Calculated properties

| Crystal | Space group | System | Method | Remark | Result |
|---|---|---|---|---|---|
| Zn8Se7S | F-43m | Fe on Zn's site, site 16e at 0.62 0.62 0.62 | HSE | - | donor level (0/+) above E_v 0.23 eV; donor level (0/+) below E_c 2.23 eV |
| paralaurionite (Pb(OH)Cl) | - | chlorine-site vacancy (V(Cl)) | r2SCAN+rVV10 with HSE06 band edges | - | donor level (0/+) above E_v 2.86 eV; donor level (0/+) below E_c 0.92 eV |
| Al2GeSe | I-42d | N on Ge's site | HSE | - | transition level (−/+) above E_v 1.23 eV; transition level (−/+) below E_c 0.58 eV |
| MgGeP2 | I-42d | interstitial H | DD-RSH-CAM | - | transition level (−/+) above E_v 1.66 eV; transition level (−/+) below E_c 0.57 eV |
| trigonal BaNbSbO6 | P-31c | oxygen self-interstitial (O(i)) | r2SCAN with HSE06 band edges | - | donor level (0/+) above E_v 0.99 eV; donor level (0/+) below E_c 3.22 eV; transition level (2−/0) above E_v 3.10 eV; transition level (2−/0) below E_c 1.11 eV |
| sinoite (Si2N2O) | - | vacancy–hydrogen defect pair (V(O)–H(i)) | r²SCAN | v_O–H_i(+3) is lower with its parts further apart; the atom fills the vacancy | transition level (+/3+) above E_v -0.70 eV |
| non-crystalline Zn20Sn20O60 | - | oxygen-site vacancy (V(O)), mean over sites | HSE | this method failed its lab check; a learned potential made the glass; often metastable | double donor level (+/2+) above E_v 2.57 eV; double donor level (+/2+) below E_c -0.05 eV |
| hexagonal Sc2(SeO3)3 | P6_3/m | oxygen-site carbon (C(O)), site 12i at 0.17 0.75 0.58 | r2SCAN with HSE06 band edges | further charges may be stable | double donor level (+/2+) above E_v 2.09 eV; double donor level (+/2+) below E_c 3.62 eV; donor level (0/+) above E_v 2.86 eV; donor level (0/+) below E_c 2.85 eV |
| AlN | - | beryllium–zinc defect pair (Be(Al)–Zn(Al)) | r²SCAN | - | donor level (0/+) above E_v -0.14 eV; acceptor level (−/0) above E_v 0.38 eV; double acceptor level (2−/−) above E_v 1.34 eV |
| triclinic Y2MoO3(SeO3)3 | P-1 | oxygen self-interstitial (O(i)) | r2SCAN with HSE06 band edges | further charges may be stable | transition level (2−/0) above E_v 2.51 eV; transition level (2−/0) below E_c 1.67 eV |
| orthorhombic Cs4Mg3H10 | Cmce | magnesium-site iron (Fe(Mg)), site 4a at 0 0 0 | DD-RSH-CAM | - | donor level (0/+) above E_v 3.28 eV; donor level (0/+) below E_c 2.37 eV; acceptor level (−/0) above E_v 3.55 eV; acceptor level (−/0) below E_c 2.10 eV |
| tetragonal Ga2TeS2 | I4_1md | antisite tellurium on the gallium sublattice (Te(Ga)) | DD-RSH-CAM | further charges may be stable | transition level (+/3+) above E_v 0.30 eV; transition level (+/3+) below E_c 3.18 eV; donor level (0/+) above E_v 1.14 eV; donor level (0/+) below E_c 2.35 eV; acceptor level (−/0) above E_v 1.42 eV; acceptor level (−/0) below E_c 2.06 eV |
| monoclinic Ca6Sb2AsP | P2_1/c | antimony-site vacancy (V(Sb)) | r2SCAN+rVV10 with HSE06 band edges | - | triple donor level (2+/3+) above E_v 0.35 eV; triple donor level (2+/3+) below E_c 1.34 eV; double donor level (+/2+) above E_v 0.84 eV; double donor level (+/2+) below E_c 0.85 eV; donor level (0/+) above E_v 1.44 eV; donor level (0/+) below E_c 0.25 eV |
| orthorhombic CaZrO3 | - | antisite zirconium on the calcium sublattice (Zr(Ca)) | r2SCAN with HSE06 band edges | further charges may be stable | double donor level (+/2+) above E_v 4.92 eV; double donor level (+/2+) below E_c 0.72 eV |
| SrGa2O4 | P21/c | Ga on Sr's site, site 4e at 0.22 0.61 0.23 | r2SCAN with HSE06 band edges | - | donor level (0/+) above E_v 2.79 eV; donor level (0/+) below E_c 1.74 eV; acceptor level (−/0) above E_v 3.15 eV; acceptor level (−/0) below E_c 1.38 eV |
| monoclinic Sb2S3 | C2/m | antimony-site tin (Sn(Sb)), site 4i at 0.25 0 0.68 | HSE | - | transition level (−/+) above E_v 0.51 eV; transition level (−/+) below E_c 1.25 eV |
| monoclinic CsKZrS3 | C2/c | zirconium-site vacancy (V(Zr)) | r2SCAN+rVV10 with HSE06 band edges | further charges may be stable | transition level (0/2+) above E_v 1.09 eV; transition level (0/2+) below E_c 1.91 eV; transition level (2−/0) above E_v 1.97 eV; transition level (2−/0) below E_c 1.03 eV; transition level (4−/2−) above E_v 2.85 eV; transition level (4−/2−) below E_c 0.15 eV |
| NaCl-type LiH | - | lithium self-interstitial (Li(i)) | HSE | - | donor level (0/+) above E_v 3.95 eV; donor level (0/+) below E_c 0.02 eV |
| monoclinic Ag4P2S7 | C2/c | sulfur-site fluorine (F(S)), site 8f at 0.0 0.37 0.6 | DD-RSH-CAM | - | transition level (−/+) above E_v 2.08 eV; transition level (−/+) below E_c 1.31 eV |
| monoclinic Sr5Ga6O14 | P2_1/c | oxygen-site vacancy (V(O)), site 4e at 0.1 0.18 0.84 | DD-RSH-CAM | further charges may be stable | transition level (0/2+) above E_v 4.20 eV; transition level (0/2+) below E_c 2.43 eV |
| tetragonal KBi4F13 | I-4 | bismuth-site magnesium (Mg(Bi)) | r2SCAN with HSE06 band edges | further charges may be stable | acceptor level (−/0) above E_v 1.57 eV; acceptor level (−/0) below E_c 5.03 eV |
| cubic perovskite SrSiO3 | - | strontium-site vacancy (V(Sr)) | r2SCAN with HSE06 band edges | - | double acceptor level (2−/−) above E_v 0.83 eV; double acceptor level (2−/−) below E_c 3.89 eV |
| monoclinic HfO2 | P2_1/c | carbon–fluorine defect pair (C(O)–F(i)) | HSE | C_O–F_i(+5) can rearrange into a lower defect; C_O–F_i(+5) may not be converged; C_O–F_i(+4) can rearrange into a lower defect; C_O–F_i can rearrange into a lower defect | transition level (4+/5+) above E_v 1.37 eV; transition level (4+/5+) below E_c 4.31 eV |
| rhombohedral Hf3ZrS8 | R-3m | zirconium-site aluminum (Al(Zr)) | DD-RSH-CAM | - | transition level (−/+) above E_v 0.49 eV; transition level (−/+) below E_c 1.45 eV |